1. alpha-AgVO3 (C2/c): G0W0 from r2SCAN calculated difference between the direct and fundamental G0W0 band gaps without excitonic effects 0.02 eV